| Formula | Space group | Theory | Result |
|---|---|---|---|
| GaTi$_4$N$_2$S | P$\bar{6}$m2, No. 187 | r2SCAN | shear modulus of elasticity 119 GPa; modulus of elasticity in tension 290 GPa; Poisson's ratio (μ) 0.22; crystal density 5.32 g cm⁻³; B 176 GPa; universal anisotropy factor A$_U$ 0.08 |
| Mn$_2$O$_3$(OH) | Pm, No. 6 | r2SCAN+U | shear modulus of elasticity 93 GPa; modulus of elasticity in tension 229 GPa |
| ScPSe$_2$S$_2$ | P$\bar{1}$, No. 2 | r2SCAN+rVV10 | shear modulus of elasticity 15.1 GPa; modulus of elasticity in tension 38.1 GPa; Poisson's ratio (μ) 0.26; crystal density 3.56 g cm⁻³; B 22.7 GPa; universal anisotropy factor A$_U$ 3.3 |
| defect chalcopyrite MgGa$_2$Se$_4$ | - | r2SCAN | shear modulus of elasticity 21 GPa; modulus of elasticity in tension 53 GPa |